According to vdW-DF-C09, ReRh in P4/mmm has a volume of the unit cell (Z = 1) of 28.00 Å³.
According to HSE06, hexagonal Ru₂Ge in P6̄2m has a volume of the unit cell of 126.2 Å³ and a number of atoms in the cell of 9.
At the r2SCAN+U level, orthorhombic iron(III) phosphate (FePO₄) in Cmcm shows a volume of the unit cell (24 atoms) of 259.9 Å³.
According to PBE, VNi2 in I4/mmm has a volume of the unit cell of 69.89 Å³ and a number of atoms in the cell of 6.